crystal	symmetry	method	orbital moment of the most magnetic atom in r2SCAN [μB]
Rb2ReI2Br4	I4/m	r2SCAN with spin-orbit coupling in second variation	-0.053
BaMnGe	No. 129	r2SCAN with spin-orbit coupling in second variation	0.004
Cs$_{2}$KFeF$_{6}$	No. 225	r2SCAN with spin-orbit coupling in second variation	0.009